Calculated properties

r2SCAN+rVV10 gives AgV$_{2}$F$_{12}$ [P$\bar{1}$] a mean Bader basin volume (Ag) of 14.8 Å³, a mean Bader basin volume (V) of 5.8 Å³ and a mean Bader basin volume (F) of 13.8 Å³.
r2SCAN+rVV10 predicts that In$_{2}$GaAlTe$_{4}$ [C2] has a distance to the next valence band of 0.09 eV.
r2SCAN+rVV10 with HSE06 band edges gives BaSb$_{2}$O$_{6}$(10$\bar{1}$1) covered by Ti$_{2}$AlC(0001) (remark: this method failed a lab check: a barrier's change between two metals on one substrate) an electron barrier of 0.714 eV and a hole barrier of 4.15 eV.
DFT (r2SCAN) gives TiMnAl6 [P4/mmm] an interband ε2 (0.5 eV) of 41, an interband ε2 (0.75 eV) of 31, an interband ε2 (1 eV) of 30, an interband ε2 (1.25 eV) of 31, an interband ε2 (1.5 eV) of 29 and an interband ε2 (2 eV) of 32.
DFT (r2SCAN) predicts that MgAlON [Pca2$_{1}$] has a spontaneous polarisation of 108 μC/cm², a switching barrier upper bound of 72.1 meV/atom, a polar well depth upper bound of 50.0 meV/atom, an ideal switching field upper bound of 31.0 MV/cm and a non-polar reference's energy above the crystal of 51.1 meV/atom.
DFT (r2SCAN) gives ScCdSn [Cmmm] a plasma frequency of 4.09 eV, a rms Fermi velocity of 5.69 ×10⁵ m/s, a resistivity times mean free path of 18.0 ×10⁻¹⁶ Ω m², a lowest plasma frequency of 3.77 eV, a highest plasma frequency of 4.57 eV and a resistivity times mean free path along best axis of 14.1 ×10⁻¹⁶ Ω m².
DFT (r2SCAN) gives Sc$_{10}$B$_{2}$Br$_{15}$ [P$\bar{1}$] a net moment of 0.04 μB per atom.
DFT (r2SCAN) predicts that Fe14ZnSi [P4/mmm] has an electrons per atom (filled shells, Fe 3d) of 6.8, a band centre from the Fermi level (filled shells, Fe 3d) of -2.43 eV, an electrons per atom (filled shells, Zn 3d) of 9.9, a band centre from the Fermi level (filled shells, Zn 3d) of -7.44 eV, an electrons per atom (filled shells, Si 3p) of 3.3 and a band centre from the Fermi level (filled shells, Si 3p) of -4.48 eV.